Q: What does r2SCAN+rVV10 give for AlAuNb (space group No. 194)?
A: The density of states within about 0.2 eV of the Fermi energy is 0.613 states/eV per atom.

Task: estimate the LDA result for Al5Mg (space group No. 1).
Answer: density of states within about 0.2 eV of the Fermi energy 0.395 states/eV per atom

Task: estimate the r2SCAN result for Ga2In2SeTe3 (space group No. 160) ((0001) biaxial strain, ε = -1.2%) (remark: doubtful).
Answer: density of states within about 0.2 eV of the Fermi energy 0.331 states/eV per atom and strain-induced change in total energy 2.100 meV atom⁻¹

Q: What does r2SCAN-L give for In4TaHf (space group No. 123) ((001) biaxial strain, ε = -1%)?
A: The density of states within about 0.2 eV of the Fermi energy is 0.437 states/eV per atom, the strain-induced change in total energy is 2.165 meV atom⁻¹ and the mean in-plane stress σ∥ (positive = tensile) is -1.876 GPa.

Q: What does MS0 give for YMg4Se5 (space group No. 139) (at the lattice parameters of Mg4ScSe5)?
A: The density of states within about 0.2 eV of the Fermi energy is 0.176 states/eV per atom.

Task: estimate the WC result for Ti6PtTe2 (space group P-62m).
Answer: density of states within about 0.2 eV of the Fermi energy 0.735 states/eV per atom

Task: estimate the PBEsol result for SnAg2Cu2Sb (space group No. 99).
Answer: density of states within about 0.2 eV of the Fermi energy 0.300 states/eV per atom, shear modulus (VRH average) 32.19 GPa, polycrystalline Young's modulus (Hill) 87.16 GPa, C11 129.1 GPa, C12 76.43 GPa and C13 81.09 GPa

Q: What does optB88-vdW give for RuB (space group P-6m2)?
A: The density of states within about 0.2 eV of the Fermi energy is 0.295 states/eV per atom and the mean Fermi velocity ⟨vF⟩ is 6.350 10⁵ m/s.